DFT results

Q: What does MACE-MPA-0+D3(BJ) (machine-learned potential) give for Al4GeAs2Se in No. 121?
A: The cell volume V (16 atoms) is 368.1 Å³.